{"formula": "RhBi", "sg": "Pnma, no. 62", "xc": "r2SCAN meta-GGA", "reflectance at 450 nm [%]": 47, "reflectance at 550 nm [%]": 50, "reflectance at 633 nm [%]": 54, "reflectance at 650 nm [%]": 55}
{"formula": "Mg₂SeTe", "sg": "I4̄2d, no. 122", "case": "-0.75% biaxial strain in the (100) plane", "xc": "DFT (PBEsol)", "atomic volume [Å³ per atom]": 29.4}
{"formula": "AgHg₂GaTe₄", "sg": "I4̄, no. 82", "xc": "MACE-MPA-0 (machine-learned potential)", "isotropic shear modulus μ (Hill approximation) [GPa]": 13.10, "polycrystalline Young's modulus (Hill) [GPa]": 34.88, "elastic stiffness constant C11 [GPa]": 44.95, "elastic stiffness constant C12 [GPa]": 29.09, "elastic stiffness constant C13 [GPa]": 29.48, "elastic stiffness constant C33 [GPa]": 44.17}
{"formula": "Tl₃SrZn₂F₉", "sg": "P3̄m1, no. 164", "xc": "r2SCAN meta-GGA", "hole effective mass in the ab plane [mₑ]": 2.3, "hole effective mass along the c axis [mₑ]": 24}